Simulation summary

r²SCAN predicts that Pd3Ag in Cmmm has a unit-cell volume of 123.9 Å³ and a number of atoms in the cell of 8.
r²SCAN gives RuSn in P213 a unit cell volume (8 atoms) of 137.2 Å³.